DFT results

## uranium rhenium carbide (UReC2) (No. 62)
r²SCAN results
cell volume: 197.3 Å³
number of formula units Z: 4

## monoclinic BaBiO3 (C2/m)
HSE06 results
cell volume (20 atoms): 328.5 Å³
volume per atom: 16.42 Å³

## NbPt3 (Pm-3m)
AM05 results
cell volume (Z = 1): 61.51 Å³

## hafnium niobium nitride (HfNb3N4) (No. 8)
PET-OMat-S (machine-learned potential) results
cell volume: 177.6 Å³
number of formula units Z: 2